Q: What does r²SCAN give for BaSr3Ti4O12 (I4mm)?
A: The percent change in lattice parameter a per 1% change in volume is 0.20 and the percent c-axis strain at 1% volumetric strain is 0.61.

Q: What does MACE-MPA-0 (machine-learned potential) give for AlTa3C4 (C2/m, No. 12)?
A: The lowest zone-center optical phonon frequency (negative if imaginary) is 96.31 1/cm.

Task: estimate the GGA-PBEsol result for In2Ga2AsSb3 (P3m1, No. 156).
Answer: volume per atom 30.1 Å^3/atom

Q: What does HSE give for PdAu4Sn (C2/m, No. 12) (+2.25% (010) biaxial strain, out-of-plane dimension fixed)?
A: The N(E) within ~0.2 eV of EF is 0.268 states/eV per atom.

Q: What does r²SCAN give for Mn2Rh (Pnma, No. 62)?
A: The Drude plasma energy ħΩ_p is 3.16 eV, the √⟨v_F²⟩ is 3.71 ×10⁵ m/s, the bulk resistivity × electron mean free path is 19.4 ×10⁻¹⁶ Ω m², the min. plasma freq. is 2.63 eV, the maximum Drude plasma frequency is 3.98 eV and the resistivity × MFP along the best axis is 11.7 ×10⁻¹⁶ Ω m².

Task: estimate the r²SCAN result for Hg2Be4SeTe5 (P3m1).
Answer: C33 121.8 GPa, C44 16.20 GPa, polycrystalline Poisson's ratio ν (Hill average) 0.312, polycrystalline longitudinal sound velocity 3.630 km/s, S-wave velocity of the polycrystalline material 1.895 km/s and Debye temperature from elastic constants 213.9 K

Q: What does r²SCAN give for Rb2Pd3US6 (Fmmm, No. 69)?
A: The elastic modulus c44 is 14.1 GPa, the elastic modulus c55 is 5.8 GPa and the elastic modulus c66 is 11.4 GPa.

Q: What does r²SCAN give for PuFeC2 (P4/nmm, No. 129)?
A: The ε2 at 3 eV excluding the intraband (Drude) term is 13 and the ε2 at 5 eV excluding the intraband (Drude) term is 6.1.

Task: estimate the r2SCAN+rVV10 result for amorphous As26Te74.
Answer: mass density (ρ) 5.498 g/cm3, E 18.894 GPa, mean coordination number 2.367, average bond length 2.715 Å and formation energy relative to the pure elements 0.119 eV per atom

Task: estimate the r²SCAN result for TaV2C2 (R-3m, No. 166).
Answer: formation energy from the elements -0.64 eV per atom

Q: What does r²SCAN give for Zr4GaC2Bi (P-6m2, No. 187)?
A: The position of the reflectivity dip is 450 nm and the reflectivity at the bottom of the spectral dip is 40 %.

Task: estimate the r²SCAN result for FeRh5Ga4 (P4/mmm, No. 123).
Answer: E above hull 17 meV/atom, E_coh per atom 4.96 eV per atom and calculated density 10.46 g/cm3

Q: What does r²SCAN give for NdPdAs (P6_3/mmc, No. 194)?
A: The elastic modulus c11 is 194 GPa, the elastic modulus c12 is 99.9 GPa, the elastic modulus c13 is 64.9 GPa, the elastic modulus c33 is 131 GPa and the elastic modulus c44 is 39.0 GPa.

Q: What does r²SCAN give for Mg5Pd3 (P-62m)?
A: The B0 is 83 GPa.

Task: estimate the r²SCAN result for Nb3Ni5Sb5 (C2).
Answer: avg. Bader vol. (Nb) 14.9 Å3, avg. Bader vol. (Ni) 15.6 Å3 and avg. Bader vol. (Sb) 26.4 Å3

Q: What does r²SCAN give for Sc_Hf-Mg_Hf in m-hafnium(IV) oxide?
A: The metastable trap level Et − Ev (-1/-2) is 0.85 eV and the metastable trap level Et − Ev (-2/-3) is 0.73 eV.

Task: estimate the r2SCAN+rVV10 result for amorphous ZrO2–TiO2 (67 mol% ZrO2, 33 mol% TiO2) (remark: a learned potential made the glass).
Answer: dielectric constant (electronic part) 5.01 and static dielectric constant ε0 27.3

Task: estimate the r²SCAN result for Y3Nb2Al9 (Immm, No. 71).
Answer: ε2 at 3 eV excluding the intraband (Drude) term 14 and ε2 at 5 eV excluding the intraband (Drude) term 9.8

Q: What does r2SCAN and r2SCAN+rVV10 give for In3AsTeSe2 (Cm, No. 8)?
A: The high-frequency dielectric constant is 8.40, the phonon contribution to the static permittivity is 4.63, the refractive index (RI) is 2.90, the birefringence magnitude is 0.078, the sub-bandgap reflectance is 0.237 and the electronic polarisability is 36.9 Å³ per formula unit.

Q: What does r2SCAN+rVV10 give for Na2SmBiSe4 (P2/m, No. 10)?
A: The mean net atomic charge of Na from Bader analysis is 0.86 e, the mean net atomic charge of Sm from Bader analysis is 1.88 e, the mean net atomic charge of Bi from Bader analysis is 1.20 e and the mean net atomic charge of Se from Bader analysis is -1.20 e.

Task: estimate the r2SCAN+rVV10 result for Pd29Se4 (P4mm, No. 99).
Answer: formation energy from the elements -0.07 eV per atom

Task: estimate the r2SCAN+rVV10 result for NaAg2SnF8 (P2/m, No. 10).
Answer: electron effective mass mn* (density of states) 22 m_e, 300 K effective density of conduction-band states NC 2.7e+21 cm^-3, gap to the next-higher conduction band in the same spin channel 1.85 eV, hole mass 36 m_e, DOS effective mass m*_DOS (holes) 21 m_e and VB effective density of states at 300 K 2.5e+21 cm^-3

Task: estimate the r2SCAN+rVV10 result for K3Ba2PaSe6 (C2/m, No. 12).
Answer: formation energy from the elements -1.89 eV per atom

Q: What does r²SCAN give for L12 Pd3Cu?
A: The vibrational free energy at 50 K is 27 meV/atom, the vibrational free energy at 100 K is 23 meV/atom, the vibrational free energy at 200 K is 3 meV/atom, the vibrational free energy at 298 K is -28 meV/atom, the vibrational free energy at 600 K is -168 meV/atom and the vibrational free energy at 1000 K is -413 meV/atom.

Q: What does r2SCAN+U+rVV10 give for KMn2InCl8 (C2/m, No. 12)?
A: The splitting between the top valence band and the next same-spin band is 0.00 eV.

Task: estimate the r2SCAN+rVV10 result for RbY3Ag2Te6 (C2/m, No. 12).
Answer: avg. Bader vol. (Rb) 28.8 Å3, avg. Bader vol. (Ag) 27.1 Å3, avg. Bader vol. (Y) 16.5 Å3 and avg. Bader vol. (Te) 47.3 Å3

Task: estimate the PET-OMat-S (machine-learned potential) result for AgTeS (P1) (remark: doubtful: the cell and its end members may not have kept one structure).
Answer: formation energy referenced to the Cc phases of AgS2 and AgTe2 30.11 meV/atom

Q: What does r²SCAN give for MnCr2HfS6 (R3, No. 146)?
A: The Pugh ratio (K/G) is 1.90, the vl is 5.62 km/s, the shear wave velocity is 3.12 km/s, the vm is 3.48 km/s, the ΘD is 391 K and the minimal lattice thermal conductivity (k_min) is 0.94 W m-1 K-1.

Q: What does r2SCAN with HSE06 band edges give for N_O in Sr4Hf3SnO12 (P-1, No. 2) (most favourable growth environment for this defect, position 2i, (x, y, z) = (0.22, 0.28, 0.46))?
A: The defect formation energy at the valence band maximum (q = 0) is 2.92 eV and the defect formation energy at the valence band maximum (q = -1) is 5.17 eV.

Q: What does r²SCAN give for W4Ir5Ga (P4/mmm, No. 123)?
A: The ε2 at 3 eV excluding the intraband (Drude) term is 24 and the ε2 at 5 eV excluding the intraband (Drude) term is 15.

Q: What does r²SCAN give for a random solid solution of Ge0.25Ru0.75O2 (P4_2/mnm, No. 136)?
A: The mean nearest-neighbor Ru–O bond distance is 1.97 Å and the mean nearest-neighbor Ge–O bond distance is 1.91 Å.

Task: estimate the r²SCAN result for Mg6RhAg2 (P-3m1).
Answer: elastic modulus c11 120 GPa, elastic modulus c12 46.2 GPa, elastic modulus c13 26.2 GPa, elastic modulus c33 129 GPa, elastic modulus c44 22.3 GPa and elastic modulus c14 -18.6 GPa